Calculated properties

Compound & Space group & Case & Theory & Remark & Result \\
\hline
In2ZnPd8 & - & (110)-cut slab, thickness t ≈ 12 Å (ordered-cell indices), Hg substitution at the outermost In sites & DFT (PBEsol) & - & DOS within ~0.2 eV of EF 0.518 states/eV per atom \\
Na2TeBr6 & R-3 & - & r2SCAN+rVV10 & - & density of states effective mass for electrons 4.8 m_e; conduction-band effective DOS at room temperature 2.7e+20 cm^-3; splitting between the lowest and second-lowest conduction bands 0.06 eV; hole effective mass 7.2 m_e; mdh* 12 m_e; NV (300 K) 1e+21 cm^-3 \\
VCa3N3 & Cmcm & electrons in the conduction band & HSE06+SOC & - & thermopower S with 1e+18 carriers/cm³ at 900 K -783 uV/K; thermopower S with 1e+19 carriers/cm³ at 900 K -584 uV/K; thermopower S with 1e+20 carriers/cm³ at 900 K -386 uV/K; thermopower S with 1e+21 carriers/cm³ at 900 K -190 uV/K \\
VZrHfN2 & R3m & - & PET-OMAD-S (machine-learned potential) & - & lowest zone-center optical phonon frequency (negative if imaginary) 97.09 cm⁻¹ \\
Sn2NiY2 & C2/m & - & r2SCAN meta-GGA & - & elastic tensor component C44 49.2 GPa; elastic tensor component C55 42.2 GPa; elastic tensor component C66 43.7 GPa; elastic tensor component C15 -0.2 GPa; elastic tensor component C25 6.7 GPa; elastic tensor component C35 1.1 GPa \\
Hf3Ni3Sb4 & I-43d & - & HSE06 hybrid DFT & - & theoretical smallest direct band-gap energy Eg,dir 1.01 eV \\
Cs2TeCl4Br2 & I4/mmm & - & HISS & - & atomic volume 35.1 Å³/atom \\
In3Te4 & R-3m & - & rVV10 & - & lowest zone-center optical phonon frequency (negative if imaginary) 15.62 cm⁻¹ \\
RbH2PO3 (rubidium dihydrogen phosphite) & P2_1/c & (010) slab, terminated by half a plane of H over O (out of H2O), RbO, P, O, 2 H (out of H2O), O, half a plane of H and RbO & r2SCAN meta-GGA & - & outward relaxation of surface H atoms relative to the slab center 0.09 Å \\
Cu9Ni6Mn2Gd2 & R-3m & - & r2SCAN meta-GGA & - & magnetization M 0.00 μB per atom \\
VNb2Ti & P4/mmm & - & r2SCAN meta-GGA & metallic, and in good metals electrons carry most of the heat & ratio of bulk modulus to shear modulus 6.95; speed of sound (longitudinal) 4.80 km/s; transverse sound velocity 1.67 km/s; average elastic wave velocity vm 1.89 km/s; Debye temperature 220 K; minimum lattice thermal conductivity 0.69 W m⁻¹ K⁻¹ \\
Ce2Ru3Ge5 & Ibam & - & r2SCAN meta-GGA & - & atomic volume 18.2 Å³/atom \\